With DFT-r2SCAN, we obtain for Cu2ZnSnS4 in P-42c a field gradient Vzz (Zn) of -0.16 ×10²¹ V/m², a field gradient's asymmetry (Zn) of 0.00, a quadrupole coupling size (Zn) of 0.472 MHz, a highest NQR line (Zn) of 0.142 MHz, a field gradient Vzz (Sn) of 1.56 ×10²¹ V/m² and a field gradient's asymmetry (Sn) of 0.14.
With DFT-r2SCAN, we obtain for NaHSO₄·H₂O in Cc, monoclinic a hole mass (at 7° from a) of 9.5 m_e and a hole mass (along b) of 9.6 m_e.
Calculations on ordered Hf₀.₅Zr₀.₅NiCuAl in P-4m2, tetragonal with DFT-r2SCAN yield a wavelength (dip in reflectance) of 500 nm and a reflectance (dip in reflectance) of 37 %.
With HSE06 with spin–orbit coupling, we obtain for electron carriers in Ba₂MgP₂ in Cmc2₁, orthorhombic a Seebeck coefficient at 600 K (doping 1e+18 per cm³) of -506 μV/K, a Seebeck coefficient at 600 K (doping 1e+19 per cm³) of -311 μV/K, a Seebeck coefficient at 600 K (doping 1e+20 per cm³) of -138 μV/K and a Seebeck coefficient at 600 K (doping 1e+21 per cm³) of -67 μV/K.
With DFT-r2SCAN, we obtain for Ca₂PtGe in P2₁/m, monoclinic a mean Bader charge (Ca) of 1.38 e, a mean Bader charge (Pt) of -1.72 e and a mean Bader charge (Ge) of -1.04 e.
With DFT-r2SCAN, we obtain for the AuIn₂/3C-SiC(110) interface an interface energy of 2.26 J/m².
With r2SCAN with HSE06 band edges, we obtain for Sn vacancy in TiSnO4 in Cm (site 2a at 0.68 0 0.65, in the growth that favours it most) a formation energy with Fermi level at valence band top (charge +2) of 5.40 eV, a formation energy with Fermi level at valence band top (charge +1) of 5.28 eV, a formation energy with Fermi level at valence band top (charge 0) of 6.44 eV, a formation energy with Fermi level at valence band top (charge -1) of 7.73 eV and a formation energy with Fermi level at valence band top (charge -4) of 11.69 eV.
With DFT-r2SCAN, we obtain for BaSm2PtO5 in P4/mbm (remark: 4f levels left out) an energy above hull of 0.0 meV/atom, a density of 8.97 g/cm³ and a formation energy with spin-orbit coupling of -2.909 eV/atom.
With DFT-r2SCAN, we obtain for InVO₄-V (remark: elastically unstable) an elastic constant (C46) of -48.2 GPa.
Calculations on Ca3Cu2Ge2P4 in P-3m1 with r2SCAN+rVV10 yield a quadrupole coupling size (Ge) of 19.1 MHz and a highest NQR line (Ge) of 3.18 MHz.
Calculations on Rb₆Au₃IBr₂ in C2/m, monoclinic with r2SCAN+rVV10 yield a volume of 41.6 Å³ per atom.
With DFT-r2SCAN, we obtain for HfCo6Al5 in Cmmm a shear modulus of 114 GPa, a Young's modulus of 280 GPa, a Poisson ratio of 0.23, a density of 7.57 g/cm³, a hydrostatic bulk modulus of 171 GPa and a universal anisotropy index of 0.22.
With DFT-r2SCAN, we obtain for Nb₅Ga₄ in P6₃/mcm, hexagonal a vibrational free energy (50 K) of 33 meV/atom, a vibrational free energy (100 K) of 31 meV/atom, a vibrational free energy (200 K) of 14 meV/atom, a vibrational free energy (298 K) of -13 meV/atom, a vibrational free energy (600 K) of -139 meV/atom and a vibrational free energy (1000 K) of -365 meV/atom.
Calculations on Cu₂P₇ in C2/m, monoclinic with DFT-r2SCAN yield an electron effective mass of 0.91 electron masses.
Calculations on a film of Pd(100) on Bi₂SiO₅(110) with r2SCAN+rVV10 (remark: this method failed a lab check: work of separation) yield a work of separation of 1.25 J/m².
With DFT-r2SCAN, we obtain for Zr5Ga2Bi2 in Cmce a mean Bader basin volume (Zr) of 17.2 Å³, a mean Bader basin volume (Ga) of 23.3 Å³ and a mean Bader basin volume (Bi) of 34.5 Å³.
Calculations on a film of NiGe(101) on Bi₂Te₃(0001) with r2SCAN+rVV10 yield a shortest distance across of 2.47 Å and an interface dipole of 0.294 eV.
With r2SCAN with spin–orbit coupling, we obtain for MgPtAu₂O₄ in P2/m, monoclinic (remark: The undoped crystal's own electrons and holes change the coefficient by 10 μV/K or more up to 10¹⁹ per cm³ at 300 K, up to 10¹⁹ at 600 K and up to 10²⁰ at 900 K, and the second set's often at heavier doping and lower temperature too. Those values hang on the gap, and on giving electrons and holes the same relaxation time. r2SCAN usually makes a gap too narrow. HSE06 gives these bands a gap of 0.75 eV) a undoped Seebeck coefficient (best conducting, 300 K) of 121 μV/K, a undoped Seebeck coefficient (best conducting, 600 K) of 83 μV/K, a undoped Seebeck coefficient (best conducting, 900 K) of 61 μV/K, a undoped Seebeck coefficient (second, 300 K) of 30 μV/K, a undoped Seebeck coefficient (second, 600 K) of -2 μV/K and a undoped Seebeck coefficient (second, 900 K) of -8 μV/K.
With DFT-r2SCAN, we obtain for PrMgSi₂ in I4₁/amd, tetragonal a mean Bader basin volume (Pr) of 21.8 Å³, a mean Bader basin volume (Mg) of 8.2 Å³ and a mean Bader basin volume (Si) of 27.2 Å³.
With r2SCAN+rVV10, we obtain for a film of Ti(0001) on BaTi₂O₅(001) (remark: this method failed a lab check: work of separation) a work of separation of 1.63 J/m².
Calculations on Zr₃ON in R-3, rhombohedral with r2SCAN with the coupling to phonons yield a Sommerfeld coefficient γ in r2SCAN, with any correction for spin-orbit coupling of 9.98 mJ/(mol K²).
With r2SCAN+rVV10, we obtain for K₂NaGaP₂ in Ibam, orthorhombic (absolute temperature 300 K) a lattice thermal conductivity within one 100 nm grain (a) of 1.9 W/(m K), a lattice thermal conductivity within one 100 nm grain (b) of 1.2 W/(m K) and a lattice thermal conductivity within one 100 nm grain (c) of 2.9 W/(m K).
Calculations on La2Pt6GeB in I4mm with DFT-r2SCAN yield a width of hyperbolic range of 0.00 eV and a mean interband ε2 from 800 to 2500 nm of 29.
Calculations on Rb₅AuBr₄ in I4/mmm, tetragonal with r2SCAN+rVV10 yield a mean Bader charge (Rb) of 0.83 e, a mean Bader charge (Au) of -0.79 e and a mean Bader charge (Br) of -0.84 e.
Calculations on TiAlSi in Cmcm, orthorhombic with PET-OMAD-S (machine-learned potential) yield a bulk modulus of 117 GPa.
Calculations on electrons in CaMg3(CO3)4 in R32 with r2SCAN with spin–orbit coupling yield a highest power factor over relaxation time (300 K) of 8.9 ×10¹⁰ W/(m K² s), a highest power factor over relaxation time (600 K) of 20 ×10¹⁰ W/(m K² s) and a highest power factor over relaxation time (900 K) of 26 ×10¹⁰ W/(m K² s).
Calculations on ordered Rb₁.₅K₀.₅AgP in Pm, monoclinic with r2SCAN+rVV10 yield an energy above hull of 4 meV/atom, a cohesive energy of 2.52 eV/atom and a density of 4.01 g/cm³.
Calculations on ordered ZnSe₀.₂₅S₀.₅Te₀.₂₅ in Cm, monoclinic with r2SCAN+SOC (remark: doubtful: it includes the strain energy of another functional's geometry) yield an energy of mixing from Zn4S3Te and Zn4Se3Te in the Cm structure of 8.286 meV/atom.
Calculations on Cd2Mg3S2Te3 in R3m (+1% biaxial strain in the (0001) plane) with DFT-r2SCAN (remark: without LO-TO splitting) yield a highest zone-center phonon of 307 cm⁻¹.
With DFT-r2SCAN, we obtain for CeCuAsH in P-3m1, trigonal an interband ε2 (3 eV) of 12 and an interband ε2 (5 eV) of 7.5.
With DFT-r2SCAN, we obtain for SrCu₂Zn in R-3m, rhombohedral a volume of 20.6 Å³ per atom.
Calculations on SiC2N4 in Pn-3m with WC yield a volume of 21.8 Å³ per atom.